First-principles data

PdHo2BaO5 (space group P4/mbm, no. 127) | r2SCAN | shortest Pd–O bond length 2.00 Å | shortest Ho–O bond length 2.21 Å | shortest Ba–O bond length 2.92 Å
In7NAs3P3 (space group R3m, no. 160) | MACE-MPA-0 (machine-learned potential) | bulk modulus 64 GPa
Al3Fe (space group P4_2/mnm, no. 136) | r2SCAN | shear modulus 82 GPa | E 201 GPa; vs measured: Al3Fe (C2/m): Young's modulus = 130 GPa
Ga2AuRhSr (space group P4/nmm, no. 129) | r2SCAN | bulk modulus 86 GPa
NdHF10B2 (space group P2_1/m, no. 11) | r2SCAN | shortest H–F bond length 0.96 Å | shortest B–F bond length 1.36 Å | shortest Nd–F bond length 2.25 Å
Lu4CO3 (space group Cmmm), -4.5% biaxial strain in the (001) plane, other dimensions held | PBEsol | theoretical electronic band gap 0.00 eV
C14H12S6 (space group C2/c, no. 15) | r2SCAN+rVV10 | C 2p electron count per atom (filled states) 3.1 | H 1s electron count per atom (filled states) 0.6 | hydrogen 1s band centre (filled states only, valence band top at zero) -6.08 eV | S 3p electron count per atom (filled states) 3.9 | sulfur 3p band centre (filled states only, valence band top at zero) -4.84 eV
BeSiP2 (space group I-42d, no. 122), Li substituting for Be (LiBe), at the allowed chemical potentials that minimize its formation energy | r2SCAN with HSE06 band edges | defect formation energy ΔH_D,q (q = 0, E_F = E_V) 1.84 eV | defect formation energy ΔH_D,q (q = -1, E_F = E_V) 1.94 eV
Pd5Mg (space group R32, no. 155) | anisotropic Eliashberg theory in r2SCAN | Tc within anisotropic Migdal-Eliashberg theory at the r2SCAN level 0.1 K
Rh5Zn (space group P4/mmm), +0.8% biaxial strain in the (001) plane | PBEsol | lowest ω_opt(Γ) (< 0 if imaginary) 92.49 1/cm
Rb3Cs2Br3F2 (space group I4/mmm, no. 139) | HSE06 | theoretical smallest direct band-gap energy E_g,dir 5.23 eV | theoretical band gap with SOC 5.07 eV | theoretical direct band gap with SOC 5.07 eV
Ti0.72Si0.28O2 glass | r2SCAN+rVV10 (remark: a learned potential made the glass; this method failed its lab check; its conductivities tend to be low) | Allen-Feldman thermal conductivity at 600 K 1.25 W/(m·K)
WVC (space group P3m1, no. 156) | r2SCAN | bare intraband plasma frequency ħω_p 5.50 eV | smallest principal Drude plasma energy ħω_p 5.21 eV | lowest-energy plasmon 23.61 eV | solar absorptance α_s (opaque) 42 % | luminous transmittance of a 10 nm thick film 23 % | hyperbolic bandwidth 0.00 eV
NiAs-type ScTe, (11-20) biaxial strain, ε = -2% | LDA (remark: doubtful) | avg. Fermi velocity v_F 3.156 10⁵ m/s
ordered Cs1.5Rb0.5CuP (space group Pm, no. 6), neutral vacancy on the Rb sublattice (VRb), 32-atom supercell, elemental reference states | PET-OMat-S (machine-learned potential) | defect formation energy 0.20 eV
MgNbRu2 (space group Fm-3m) | r2SCAN | partial DOS of Nb 4d states at E_F per eV and Nb atom 0.60 | partial DOS of Ru 4d states at E_F per eV and Ru atom 0.77
InSbSeTe2 (space group R3m, no. 160), pressurized to 2 GPa | r2SCAN+D3(BJ) | volume 28.5 Å3/atom
K2CuCo2S4H (space group Aem2, no. 39) | r2SCAN | volume 19.3 Å3/atom
Ni6Nb5Ta2 (space group R-3m, no. 166) | r2SCAN | heat of formation -0.23 eV atom⁻¹
MoxW1−xTe2 (x = 0.25)/MoS2 vdW heterojunction | r2SCAN+rVV10 | binding energy E_b 17.65 meV/Å^2 | vertical distance between the layers 3.628 Å | interfacial dipole step ΔV -0.11 eV
Lu2S3 (space group Pnma, no. 62) | MACE-MPA-0+D3(BJ) (machine-learned potential) | volume 19.6 Å3/atom
Co2Nb2Y (space group I4/mmm, no. 139) | r2SCAN | Y 4d electron count per atom (filled states) 2.0 | centre of gravity of the occupied Y 4d states with respect to the Fermi energy -2.20 eV | Nb 4d electron count per atom (filled states) 4.3 | centre of gravity of the occupied Nb 4d states with respect to the Fermi energy -2.58 eV | Co 3d electron count per atom (filled states) 7.8 | centre of gravity of the occupied Co 3d states with respect to the Fermi energy -2.38 eV
Sc9K2Te10 (space group P-3m1, no. 164) | r2SCAN+rVV10 | density 4.89 g/cc | energy above the convex hull of competing phases 37 meV per atom | cohesive energy 4.40 eV atom⁻¹ | electronic density of states at the Fermi level N(E_F) 0.57 per eV per atom
Cu6La5 (space group Cmmm, no. 65) | r2SCAN | J_s 0.046 T | spin polarisation P(E_F) 0.0 %
PdS2O5 (space group Cmcm, no. 63) | r2SCAN+rVV10 | stiffness coefficient c11 43.4 GPa | stiffness coefficient c12 8.0 GPa | stiffness coefficient c13 6.0 GPa | stiffness coefficient c22 26.6 GPa | stiffness coefficient c23 24.8 GPa | stiffness coefficient c33 31.0 GPa
Rb3Na2AuP2 (space group P63/mmc) | r2SCAN+rVV10 | ⟨V_Bader⟩(Rb) 30.1 Å³ | ⟨V_Bader⟩(Na) 13.1 Å³ | ⟨V_Bader⟩(Au) 35.3 Å³ | ⟨V_Bader⟩(P) 47.2 Å³
ZrPbO3 (space group Amm2, no. 38) | r2SCAN | energy above the convex hull 41 meV per atom | cohesive energy 6.11 eV atom⁻¹ | density 7.84 g/cc | formation enthalpy with spin-orbit coupling -2.641 eV atom⁻¹; vs measured: ZrPbO3 (Pbam): density = 8.3 g/cm³
HfY2O5 (space group Cmcm, no. 63) | r2SCAN+rVV10 | volume 15.4 Å3/atom
MoWVGe6 (space group Fmm2, no. 42), (100) facet, 4.6 Å thick film | r2SCAN | average nearest-neighbor distance 2.558 Å | height difference between the highest and lowest nuclei in the film 2.949 Å | smallest interatomic separation 2.451 Å
PdBaTe (space group I4_1md, no. 109) | r2SCAN with spin–orbit coupling (remark: The undoped crystal's own electrons and holes change the coefficient by 10 μV/K or more up to 10¹⁸ per cm³ at 600 K and up to 10¹⁹ at 900 K, and the second set's often at heavier doping and lower temperature too. Those values hang on the gap, and on giving electrons and holes the same relaxation time. r2SCAN usually makes a gap too narrow. HSE06 gives these bands a gap of 1.08 eV) | Seebeck coefficient α at 600 K without doping 222 uV/K | Seebeck coefficient α at 900 K without doping 155 uV/K
AuLa6Te2 (space group P-62m, no. 189) | r2SCAN+rVV10 | volume 31.5 Å3/atom
Al2NiLu (space group Cmcm, no. 63) | PBEsol | heat of formation -0.65 eV atom⁻¹